Q: What does MACE-MPA-0 (machine-learned potential) give for CoIn2Ni9 [P4/mmm, No. 123]?
A: The unit cell volume is 148.1 Å³ and the number of formula units Z is 1.